DFT results

| formula | symmetry | theory | result |
|---|---|---|---|
| tetragonal Ba1 In1 Pb2 Zn1 | No. 107 | DFT (r2SCAN) | unit cell volume 301.2 Å³; number of atoms in the cell 10 |
| tetragonal Mg1 Pd2 Sc3 | No. 123 | HISS | unit cell volume (Z = 1) 118.0 Å³ |
| orthorhombic Cd1 Cs1 F7 Hf1 | No. 63 | DFT (r2SCAN) | volume of the unit cell (40 atoms) 662.8 Å³ |
| orthorhombic Al1 Lu1 N3 Sc1 | No. 44 | DFT (r2SCAN) | conventional cell volume (Z = 2) 134.3 Å³ |
| tetragonal As4 H1 La5 | No. 87 | DFT (r2SCAN) | cell volume V (Z = 2) 569.6 Å³ |
| Y5S4Br | I4/m | DFT (r2SCAN) | volume of the unit cell 436.6 Å³; number of formula units Z 2; volume per atom 21.83 Å³ |
| orthorhombic Pd1 Se2 | No. 58 | r²SCAN+D3(BJ) | volume of the unit cell (6 atoms) 122.7 Å³ |
| rutile-type CrO<sub>2</sub> | - | hybrid DFT (HSE06) | unit-cell volume 55.74 Å³; number of formula units Z 2 |
| orthorhombic Al1 Ba1 Ni2 | No. 65 | DFT (r2SCAN) | unit cell volume 175.1 Å³; number of atoms in the cell 8 |
| NiSn2 | I4/mcm | DFT (r2SCAN) | unit-cell volume 225.1 Å³; number of atoms in the cell 12; volume per atom 18.76 Å³ |
| Ga3P2N | P3m1 | vdW-DF2 | cell volume (Z = 1) 116.2 Å³ |
| In3Ga2As5 | R3m | DFT (r2SCAN) | volume of the conventional unit cell (hexagonal axes, 30 atoms) 786.0 Å³ |
| monoclinic Ba4 Li1 N8 Ta3 | No. 14 | DFT (r2SCAN) | cell volume (Z = 4) 1161 Å³ |
| Co2RuSn | Fm-3m | rMS-RPBEl | conventional cell volume (16 atoms) 221.8 Å³; volume per atom 13.86 Å³ |
| monoclinic Ca2 O6 Pt1 Ru1 | No. 12 | DFT-PBEsol | cell volume (Z = 2) 223.2 Å³; volume per atom 11.16 Å³ |
| ScGaN2 | R-3m | DFT-PBEsol | cell volume V (hexagonal axes) 123.3 Å³; number of formula units Z 3 |
| monoclinic Ga1 In3 N6 Sc2 | No. 8 | DFT (r2SCAN) | unit cell volume 348.4 Å³; number of formula units Z 2 |
| tetragonal Ag1 Br2 H1 | No. 140 | WC | unit cell volume 314.0 Å³; number of formula units Z 4 |
| orthorhombic Cu1 Dy2 Rb1 Se4 | No. 63 | DFT (r2SCAN) | unit cell volume (Z = 4) 838.7 Å³ |
| monoclinic S4 Sc2 Sn1 | No. 10 | r²SCAN+rVV10 | cell volume (Z = 1) 159.2 Å³ |
| Y3Ag2Al | P4/mmm | DFT-PBEsol | cell volume V 137.6 Å³; number of atoms in the cell 6 |
| tetragonal Ag1 Cu1 In4 | No. 123 | hybrid DFT (HSE06) | cell volume 137.0 Å³; number of atoms in the cell 6 |
| Ba5Ni6O12 | P1 | r²SCAN+U | unit cell volume 377.2 Å³; number of atoms in the cell 23 |
| tetragonal B4 Ho1 Ni1 | No. 139 | DFT-PBE | unit cell volume 479.0 Å³; number of formula units Z 8; volume per atom 9.980 Å³ |